cubic Cs₂PtI₆ (cesium hexaiodoplatinate) [No. 225]
functional: r²SCAN+rVV10
volume of the conventional unit cell: 1464 Å³
number of atoms in the cell: 36